DFT results

## BaZnO2(10-10) (P3121)/CuInO2(01-12) (R-3m) junction
r2SCAN+rVV10 results
W_sep: 1.64 J/m2
minimum interfacial distance: 2.06 angstrom
interface dipole potential: -1.83 eV

## CdHg4S2Se3 (Imm2), neutral Hg interstitial, 30-atom cell, from the pure elements
r2SCAN+rVV10 results
remark: doubtful: it includes the strain energy of another functional's geometry
E_form: 1.59 eV

## hexagonal B1 Fe6 Ge2 (P-62m)
r²SCAN results
bulk elastic modulus: 181 GPa

## 4H-SiC (P63mc), Li on C's site, site 2a at 0 0 0.19
r2SCAN with HSE06 band edges results
remark: further charges may be stable
(0/-) defect level above the top of the valence band: 2.27 eV
(0/-) defect level below the bottom of the conduction band: 0.87 eV

## a-Te-S-Ge-P (27 at.% S, 14 at.% Ge and 9 at.% P, balance Te)
r2SCAN with HSE06's shift results
remark: a learned potential made the glass
n at 1550 nm: 3.411

## orthorhombic Ni1 Si2 Tb1 (Cmcm)
r²SCAN results
11 component of the elastic stiffness tensor in Voigt notation: 201 GPa
12 component of the elastic stiffness tensor in Voigt notation: 97.1 GPa
13 component of the elastic stiffness tensor in Voigt notation: 68.5 GPa
22 component of the elastic stiffness tensor in Voigt notation: 213 GPa
23 component of the elastic stiffness tensor in Voigt notation: 109 GPa
33 component of the elastic stiffness tensor in Voigt notation: 234 GPa

## tetragonal As5 Ga6 P1 (P-4m2), on the lattice of Al6PAs5
r²SCAN results
⟨d_NN⟩: 2.439 angstrom
average distance from the Ga site to its 4 nearest neighbors: 2.444 angstrom

## tetragonal Cd1 Mg3 Te4 (P-4m2), (100) slab, terminated by Mg2Te2 over MgCdTe2, from the bulk band edges
r2SCAN+rVV10 results
surface electron affinity: 3.45 eV

## monoclinic Mn1 Te5 Zn4 (Cm)
r²SCAN results
magnetic transition temperature (MFA): 132 K
θ_CW: -141 K

## triclinic scandium sesquisulfide (P-1), conduction electrons
HSE06 + SOC results
S at carrier concentration 1e+18 cm⁻³ and T = 900 K: -728 μV K⁻¹
S at carrier concentration 1e+19 cm⁻³ and T = 900 K: -530 μV K⁻¹
S at carrier concentration 1e+20 cm⁻³ and T = 900 K: -331 μV K⁻¹
S at carrier concentration 1e+21 cm⁻³ and T = 900 K: -138 μV K⁻¹

## tetragonal Cu3 P5 Sr6 (P42mc)
r2SCAN+rVV10 results
energy separation ΔE to the next valence band: 0.00 eV

## Sc4Co3Au (P4/mmm)
r2SCAN + SOC results
orbital moment of Au for c-axis magnetisation: 0.023 Bohr magnetons

## triclinic Li6 Ni2 O7 (P-1)
r2SCAN+U results
zz component of the Ni electric-field-gradient tensor in its principal axis system: 4.04 ×10²¹ V/m²
Ni-site field-gradient asymmetry parameter: 0.75
magnitude of e²qQ/h at the Ni site: 15.8 MHz
maximum nickel nuclear quadrupole resonance (NQR) frequency: 8.63 MHz

## triclinic P1 S2 Sc1 Se2 (P-1)
r2SCAN+rVV10 results
remark: without LO-TO splitting
ω_max(Γ): 583 1/cm

## triclinic Fr1 S4 Tl1 (P1)
r2SCAN+rVV10 results
mean atoms-in-molecules (AIM) charge on Fr: 0.83 e
mean atoms-in-molecules (AIM) charge on Tl: 0.58 e
mean atoms-in-molecules (AIM) charge on S: -0.35 e

## orthorhombic chromium antimony triselenide (Pnma)
r2SCAN+rVV10 results
absolute value of the spin moment μ_S at the Cr site (SOC included): 2.91 Bohr magnetons
total spin magnetic moment with spin-orbit coupling: 3.00 μB per formula unit

## ZrO2(110) (P21/c)/Mg2PN3(100) (Cmc21) junction
r2SCAN+rVV10 results
W_sep: 1.63 J/m2
minimum interfacial distance: 2.02 angstrom
interface dipole potential: 0.518 eV

## trigonal Cr4 Mo2 V3 (P-3m1), (10-10) slab, 14.4 Å film
r²SCAN results
⟨d_NN⟩: 2.457 angstrom
film thickness (nucleus to nucleus): 13.04 angstrom
shortest interatomic distance: 2.332 angstrom

## cubic Ag1 Cu2 Sn1 (Fm-3m)
r²SCAN results
closest Cu–Ag contact distance: 2.73 angstrom
closest Cu–Sn contact distance: 2.73 angstrom

## orthorhombic Cu2 Nd2 O5 (Pbam)
r2SCAN+U results
bulk elastic modulus: 146 GPa

## monoclinic Hf2 O5 Se1 Zr1 (P21/c)
HSE results
calculated direct band gap: 2.51 eV

## rhombohedral I6 Li1 Na2 Np1 (R3)
r2SCAN+rVV10 results
hole effective mass in the ab plane: 12 m_e
hole effective mass along the c axis: 2.3 m_e

## monoclinic Cl8 K2 Se1 (C2/m)
r2SCAN+rVV10 results
energy separation ΔE to the next valence band: 0.18 eV

## orthorhombic Ag3 Y1 (Pmmn)
r²SCAN results
zz component of the Y electric-field-gradient tensor in its principal axis system: 1.99 ×10²¹ V/m²
Y-site field-gradient asymmetry parameter: 0.64